Ca2Pd [No. 140] | r²SCAN | DOS(EF): 0.57 per eV per atom